triclinic B₁₇H₁₇S₂ (P-1, No. 2)
functional: r2SCAN+rVV10
electron density-of-states effective mass: 5.4 mₑ
effective density of states in the conduction band at 300 K: 3.1e+20 cm⁻³
gap to the next-higher conduction band: 0.06 eV
hole effective mass: 6.6 mₑ
valence band DOS mass: 5.8 mₑ
valence-band effective DOS at 300 K: 3.5e+20 cm⁻³

rhombohedral FrRb₂Au₃P₂ (R-3m, No. 166)
functional: r2SCAN+rVV10
electron density-of-states effective mass: 0.86 mₑ
effective density of states in the conduction band at 300 K: 2e+19 cm⁻³
gap to the next-higher conduction band: 0.25 eV
hole effective mass: 0.76 mₑ
valence band DOS mass: 2.0 mₑ
valence-band effective DOS at 300 K: 7.2e+19 cm⁻³

monoclinic K₂NaCo₂F₇ (C2, No. 5)
functional: r2SCAN+U
electron density-of-states effective mass: 43 mₑ
effective density of states in the conduction band at 300 K: 7e+21 cm⁻³
energy separation to the next conduction band of the same spin: 0.00 eV
hole effective mass: 29 mₑ
valence band DOS mass: 23 mₑ
valence-band effective DOS at 300 K: 2.7e+21 cm⁻³

cubic CsK₂Bi (Fm-3m, No. 225)
functional: r2SCAN+rVV10
electron density-of-states effective mass: 0.13 mₑ
effective density of states in the conduction band at 300 K: 1.2e+18 cm⁻³
gap to the next-higher conduction band: 1.30 eV
hole effective mass: 1.2 mₑ
valence band DOS mass: 5.3 mₑ
valence-band effective DOS at 300 K: 3.1e+20 cm⁻³

orthorhombic K₆LiFe₂₄S₂₆Cl (Pmm2, No. 25)
functional: DFT (r2SCAN)
electron density-of-states effective mass: 4.7 mₑ
effective density of states in the conduction band at 300 K: 2.5e+20 cm⁻³
energy separation to the next conduction band of the same spin: 0.00 eV
E_CBM(opposite spin) − E_CBM: 0.02 eV
hole effective mass: 36 mₑ
valence band DOS mass: 8.4 mₑ

monoclinic C₁₉H₁₆BrOP (P2₁, No. 4)
functional: r2SCAN+rVV10
electron density-of-states effective mass: 9.8 mₑ
effective density of states in the conduction band at 300 K: 7.7e+20 cm⁻³
gap to the next-higher conduction band: 0.00 eV
hole effective mass: 15 mₑ
valence band DOS mass: 7.7 mₑ
valence-band effective DOS at 300 K: 5.3e+20 cm⁻³

trigonal Cs₄BaP₆O₁₈ (P31c, No. 159)
functional: DFT (r2SCAN)
electron density-of-states effective mass: 0.51 mₑ
effective density of states in the conduction band at 300 K: 9e+18 cm⁻³
gap to the next-higher conduction band: 1.16 eV
hole effective mass: 30 mₑ
valence band DOS mass: 16 mₑ
valence-band effective DOS at 300 K: 1.6e+21 cm⁻³

monoclinic Zn₃(AsO₄)₂ (P2₁/c, No. 14)
functional: DFT (r2SCAN)
electron density-of-states effective mass: 0.33 mₑ
effective density of states in the conduction band at 300 K: 4.9e+18 cm⁻³
gap to the next-higher conduction band: 1.71 eV
hole effective mass: 8.6 mₑ
valence band DOS mass: 11 mₑ
valence-band effective DOS at 300 K: 9e+20 cm⁻³

monoclinic CoTiV₄O₁₂ (C2, No. 5)
functional: r2SCAN+U
electron density-of-states effective mass: 2.6 mₑ
effective density of states in the conduction band at 300 K: 1e+20 cm⁻³
energy separation to the next conduction band of the same spin: 0.07 eV
E_CBM(opposite spin) − E_CBM: 0.36 eV
hole effective mass: 9.5 mₑ
valence band DOS mass: 7.3 mₑ

trigonal RbLiCeBr₆ (P-31c, No. 163)
functional: r2SCAN+rVV10
electron density-of-states effective mass: 37 mₑ
effective density of states in the conduction band at 300 K: 5.5e+21 cm⁻³
gap to the next-higher conduction band: 0.00 eV
hole effective mass: 17 mₑ
valence band DOS mass: 22 mₑ
valence-band effective DOS at 300 K: 2.6e+21 cm⁻³

monoclinic Cs₃NaAg₂As₂ (Pm, No. 6)
functional: r2SCAN+rVV10
electron density-of-states effective mass: 0.46 mₑ
effective density of states in the conduction band at 300 K: 7.8e+18 cm⁻³
gap to the next-higher conduction band: 0.37 eV
hole effective mass: 3.7 mₑ
valence band DOS mass: 5.1 mₑ
valence-band effective DOS at 300 K: 2.9e+20 cm⁻³

Mg(VO)2(PO4)2 (P21/c)
functional: r2SCAN+U
electron density-of-states effective mass: 7.5 mₑ
effective density of states in the conduction band at 300 K: 5.1e+20 cm⁻³
energy separation to the next conduction band of the same spin: 0.04 eV
hole effective mass: 31 mₑ
valence band DOS mass: 26 mₑ
valence-band effective DOS at 300 K: 3.3e+21 cm⁻³

Tutton's salt Rb₂Cr(SO₄)₂·6H₂O
functional: r2SCAN+U
electron density-of-states effective mass: 16 mₑ
effective density of states in the conduction band at 300 K: 1.6e+21 cm⁻³
energy separation to the next conduction band of the same spin: 0.00 eV
E_CBM(opposite spin) − E_CBM: 0.27 eV
valence band DOS mass: 15 mₑ
valence-band effective DOS at 300 K: 1.4e+21 cm⁻³

trigonal RbW₃Cl₉ (P-3, No. 147)
functional: r2SCAN+U
electron density-of-states effective mass: 11 mₑ
effective density of states in the conduction band at 300 K: 9.7e+20 cm⁻³
energy separation to the next conduction band of the same spin: 0.33 eV
E_CBM(opposite spin) − E_CBM: 0.00 eV
hole effective mass: 6.2 mₑ
valence band DOS mass: 4.0 mₑ

RaSr4Ti5O15 (P4/mmm)
functional: DFT (r2SCAN)
electron density-of-states effective mass: 2.4 mₑ
effective density of states in the conduction band at 300 K: 9.2e+19 cm⁻³
gap to the next-higher conduction band: 0.00 eV
hole effective mass: 2.3 mₑ
valence band DOS mass: 5.9 mₑ
valence-band effective DOS at 300 K: 3.6e+20 cm⁻³

tetragonal Cs₃BeCl₅ (I4/mcm, No. 140)
functional: r2SCAN+rVV10
electron density-of-states effective mass: 0.39 mₑ
effective density of states in the conduction band at 300 K: 6.1e+18 cm⁻³
gap to the next-higher conduction band: 0.70 eV
hole effective mass: 3.3 mₑ
valence band DOS mass: 14 mₑ
valence-band effective DOS at 300 K: 1.3e+21 cm⁻³